Computed values

monoclinic C6H16Cl2GeP2 in No. 15 was studied in r2SCAN+rVV10, where its bulk modulus equals 14 GPa. monoclinic Zn2NiSeO6 in No. 15 was studied in r2SCAN+U, where its avg. spin mag. moment per Ni (own + induced) equals 2 μ_B.